- barium aluminum tantalate (space group Fm-3m): r2SCAN meta-GGA hole self-trapping energy 0.31 eV, depth of the self-trapped hole's level 1.21 eV